Simulation summary

r²SCAN+D3(BJ) gives Nb2Pt3S4Se6 (P3m1) (remark: doubtful: it includes the strain energy of another functional's geometry) a formation energy of -0.7 eV/atom.
MACE-MPA-0 (machine-learned potential) predicts that ordered CuGa0.5Al0.5SSe (C2, No. 5) has a lowest optical phonon at the zone centre (negative if imaginary) of 68.45 cm⁻¹.
r²SCAN+U shifted to the HSE06 gap predicts that YCr3(BO3)4 (R32) has a refractive index at long wavelengths of 1.88, an electronic permittivity of 3.54, a refractive index at 589 nm of 1.91, a birefringence at long wavelengths of 0.074, a birefringence at 589 nm of 0.079 and a Abbe number of 42.
r²SCAN+rVV10 gives a L21 Co2FeAl (110)/cubic AlAs (110) junction a shortest distance across of 2.28 Å and an interface dipole of 0.33 eV.
r²SCAN + spin-orbit coupling predicts that negative charge carriers (e⁻) in walstromite (BaCa2Si3O9) has a highest power factor over relaxation time (300 K) of 2.8 ×10¹⁰ W/(m K² s), a highest power factor over relaxation time (600 K) of 7.6 ×10¹⁰ W/(m K² s) and a highest power factor over relaxation time (900 K) of 13 ×10¹⁰ W/(m K² s).
DFT (r2SCAN) predicts that Gd2O2(CO3) (Ama2) has an energy above hull of 0.0 meV/atom, a cohesive energy of 6.72 eV/atom and a density of 6.66 g/cm³.
DFT (r2SCAN) predicts that PdAuTeO6 (C2/c, No. 15) (T = 600 K) has a lattice thermal conductivity of 5.1 W/(m K), an isotopically pure lattice thermal conductivity of 5.2 W/(m K), a lattice thermal conductivity in 100 nm grains of 3.8 W/(m K), a lattice thermal diffusivity of 1.7 mm²/s, an isochoric heat capacity of 3.05 MJ/(m³ K) and a heat capacity weighted anharmonic linewidth percent of frequency of 2.0.
PBEsol+DMFT gives VPt3 (Pmmn, No. 59) a largest lasting moment of a d shell in the paramagnet of 0.330 μB, a largest instantaneous moment of a d shell of 1.904 μB and a mass enhancement of the quasiparticles of 1.168.
r²SCAN+U predicts that NaPuSnCl6 (P-31c) has an energy above hull of 44 meV/atom and a density of 3.79 g/cm³.
DFT (r2SCAN) predicts that LaNi2SnN (Cmcm, No. 63) has a states at the Fermi level per eV per atom of its element (La 5d) of 0.35, a states at the Fermi level per eV per atom of its element (La 4f) of 0.087, a states at the Fermi level per eV per atom of its element (Ni 3d) of 0.69, a states at the Fermi level per eV per atom of its element (Sn 5s) of 0.030, a states at the Fermi level per eV per atom of its element (Sn 5p) of 0.42 and a states at the Fermi level per eV per atom of its element (N 2p) of 0.36.
DFT (PBEsol) predicts that Ra2MgF6 (I4/mmm, No. 139) has a mean electron effective mass of 0.40 m_e.
DFT (r2SCAN) gives the (110) face of Mg3Ir2Ag (P4/mmm, No. 123) (4.5 Å thick layer) (remark: doubtful) a density of states within about 0.2 eV of the Fermi level of 0.776 states/eV per atom.
DFT (r2SCAN) gives Ta5Cr4Rh (P4/mmm) a field gradient Vzz (Rh) of -7.94 ×10²¹ V/m² and a field gradient's asymmetry (Rh) of 0.00.
DD-RSH-CAM predicts that interstitial hydrogen (H_i) in Mg2CdSe3 (Cc, No. 9) has a transition level above valence band (+1/-1) of 2.45 eV and a transition level below conduction band (+1/-1) of 1.22 eV.
DFT (r2SCAN) gives the (001) face of RhSnS (Pbca, No. 61) a surface energy of 1.0 J/m2.
DFT (r2SCAN) gives EuAcPd4 (F-43m, No. 216) a mean Bader charge (Eu) of 1.20 e, a mean Bader charge (Ac) of 1.54 e and a mean Bader charge (Pd) of -0.69 e.